Sc4CuZnAl2 [R-3m] by r2SCAN → plasma frequency ω_p 3.32 eV, r.m.s. Fermi speed 3.50 ×10⁵ m/s, product of resistivity and mean free path 17.2 ×10⁻¹⁶ Ω m², lowest free-carrier plasma energy 3.29 eV, largest intraband plasma frequency 3.36 eV, product of bulk resistivity and mean free path (ρ_0λ) along the optimal axis 17.1 ×10⁻¹⁶ Ω m²
SiTe2 [Ibam] by HSE06 → theoretical band-gap energy 1.1 eV
WV2S4Te2 [No. 156], at the lattice parameters of Ta2WS4Te2 by PBEsol+DMFT → largest long-lived d-shell local moment in the paramagnetic state 0.640 Bohr magnetons, max. d-shell μ_inst 1.864 Bohr magnetons, quasiparticle mass enhancement 1.561
CaY2Pt9 [R-3m] by r2SCAN → average volume of calcium atoms by Bader partitioning 13.3 Å³, average volume of yttrium atoms by Bader partitioning 14.5 Å³, average volume of platinum atoms by Bader partitioning 19.8 Å³